Rh$_{3}$CsS$_{5}$ (space group No. 12) by r²SCAN -> average QTAIM atomic volume of Cs 32.8 Å³, average QTAIM atomic volume of Rh 14.2 Å³, average QTAIM atomic volume of S 20.7 Å³